{"formula": "In2GaAlS6", "sg": "C2/c", "xc": "HSE03", "electron effective mass m* [m0]": 0.28}
{"formula": "Ca2AgBiS4", "sg": "Fmm2", "xc": "r²SCAN", "electron effective mass m* [m0]": 0.26}
{"formula": "AuPS2", "sg": "Pm", "xc": "r2SCAN+rVV10", "electron effective mass m* [m0]": 0.37}
{"formula": "KLuTe2", "sg": "R-3m", "xc": "PBEsol+U", "electron effective mass m* [m0]": 0.42}